Formula; Symmetry; Theory; Energy width ΔE of the hyperbolic window [eV]; Mean ε2 over 800–2500 nm (interband only, no Drude term)
ordered Ba₀.₅Sr₀.₅La; P4mm, No. 99; DFT-r2SCAN; 0.00; 41